* Cu3AsS3 in C2/c: r2SCAN meta-GGA electron density-of-states effective mass 1.1 m_e, conduction band effective density of states N$_{c}$ at 300 K 2.7e+19 cm⁻³, energy difference between the first and second conduction bands 0.17 eV, valence-band hole effective mass 1.3 m_e, valence band DOS mass 1.8 m_e, hole effective density of states (Nv) at 300 K 6.2e+19 cm⁻³
* NiNa$_{2}$Se$_{2}$ in Cmc2$_{1}$: r2SCAN meta-GGA electron density-of-states effective mass 2.8 m_e, conduction band effective density of states N$_{c}$ at 300 K 1.2e+20 cm⁻³, energy difference between the first and second conduction bands 0.14 eV, valence-band hole effective mass 2.5 m_e, valence band DOS mass 2.9 m_e, hole effective density of states (Nv) at 300 K 1.3e+20 cm⁻³